First-principles data

Task: estimate the r2SCAN+rVV10 result for trigonal Ac6CdGe2S14 in P3.
Answer: 4d-projected electron count per Cd site in the occupied bands 10, mean energy of the filled cadmium 4d states measured from the valence band edge -7.59 eV, 6d-projected electron count per Ac site in the occupied bands 1.8, 5f-projected electron count per Ac site in the occupied bands 0.5, mean energy of the filled actinium 5f states measured from the valence band edge -2.58 eV and 4s-projected electron count per Ge site in the occupied bands 1.2

Q: What does r²SCAN give for orthorhombic Ag2Au7Ga2 in Immm?
A: The 4p-projected electron count per Ga site in the occupied bands is 2.4 and the band center ε_4p − EF of occupied Ga states is -4.29 eV.

Q: What does r²SCAN give for hexagonal Sr2PdSi3 in P6/mmm?
A: The 4d-projected electron count per Pd site in the occupied bands is 9.5, the band center ε_4d − EF of occupied Pd states is -3.21 eV, the 3p-projected electron count per Si site in the occupied bands is 3.3 and the band center ε_3p − EF of occupied Si states is -2.66 eV.

Task: estimate the r²SCAN result for Sc8Al2Sn in C2/m.
Answer: 3d-projected electron count per Sc site in the occupied bands 1.9, band center ε_3d − EF of occupied Sc states -1.21 eV, 3p-projected electron count per Al site in the occupied bands 2.7, band center ε_3p − EF of occupied Al states -2.18 eV, 5s-projected electron count per Sn site in the occupied bands 1.4 and band center ε_5s − EF of occupied Sn states -7.89 eV